Simulation summary

monoclinic In<sub>5</sub>Np<sub>2</sub>Cl<sub>12</sub> (space group C2/m); r2SCAN+U; number of electrons in occupied 3p states per Cl atom: 5.4; chlorine 3p band centre (filled states only, valence band top at zero): -4.07 eV
K4Pa3NpSe8 (space group R-3m); r2SCAN+rVV10; number of electrons in occupied 5f states per Np atom: 4.2; neptunium 5f band centre (filled states only, valence band top at zero): -1.55 eV; number of electrons in occupied 4p states per Se atom: 4.6; selenium 4p band centre (filled states only, valence band top at zero): -3.77 eV
LaCo4Ga6 (space group P-6m2); r2SCAN meta-GGA; number of electrons in occupied 5d states per La atom: 2.3; normalized first moment of the occupied La 5d projected density of states about E<sub>F</sub>: -2.61 eV; number of electrons in occupied 4f states per La atom: 0.2; normalized first moment of the occupied La 4f projected density of states about E<sub>F</sub>: -1.49 eV; number of electrons in occupied 3d states per Co atom: 7.9; normalized first moment of the occupied Co 3d projected density of states about E<sub>F</sub>: -1.95 eV
triclinic C<sub>16</sub>H<sub>14</sub>O<sub>2</sub>S (space group P-1); r2SCAN+rVV10; number of electrons in occupied 2p states per C atom: 2.8; carbon 2p band centre (filled states only, valence band top at zero): -5.30 eV; number of electrons in occupied 1s states per H atom: 0.7; hydrogen 1s band centre (filled states only, valence band top at zero): -6.30 eV; number of electrons in occupied 2p states per O atom: 4.6; oxygen 2p band centre (filled states only, valence band top at zero): -4.54 eV